Calculated properties

At the r2SCAN with HSE06 band edges level, the point defect V_Zn in SrZn2As2 (space group P-3m1) (in the growth that favours it most) shows a defect formation energy at the valence band maximum (q = 0) of 1.61 eV, a defect formation energy at the valence band maximum (q = -1) of 1.63 eV and a defect formation energy at the valence band maximum (q = -2) of 1.69 eV.
According to r2SCAN with HSE06 band edges, the point defect Nb_Hf in CuScHfSe4 (space group Imma) (in the growth that favours it most) has a defect formation energy at the valence band maximum (q = +1) of 0.89 eV, a defect formation energy at the valence band maximum (q = 0) of 1.14 eV and a defect formation energy at the valence band maximum (q = -1) of 1.78 eV.
At the r2SCAN with HSE06 band edges level, the point defect K_Ba in barium metaniobate (space group Pbam) (in the growth that favours it most) shows a defect formation energy at the valence band maximum (q = -1) of 2.22 eV.
At the r2SCAN+rVV10 with HSE06 band edges level, the point defect Er_Cd in stannite Ag2CdGeSe4 (space group I-42m) (in the growth that favours it most) shows a defect formation energy at the valence band maximum (q = +1) of 0.61 eV, a defect formation energy at the valence band maximum (q = 0) of 1.48 eV and a defect formation energy at the valence band maximum (q = -1) of 3.00 eV.